When SrSbO$_{3}$ (#14) is calculated with Meep, on r²SCAN with the gap of HSE06, the wire-grid polarisation extinction ratio for 365 nm light is 13.9 dB and the wire-grid polarizer transmittance at 365 nm is 68 %. We ran Meep, on r²SCAN with the gap of HSE06 on ScHf$_{2}$Ir$_{2}$PtSb$_{3}$ (#156) and found that its wire-grid polarisation extinction ratio for 365 nm light is 54.8 dB and its wire-grid polarizer transmittance at 365 nm is 56 %. We ran Meep, on r²SCAN on SrRu2Rh2B4 (P-4) and found that its wire-grid polarisation extinction ratio for 365 nm light is 31.6 dB and its wire-grid polarizer transmittance at 365 nm is 65 %.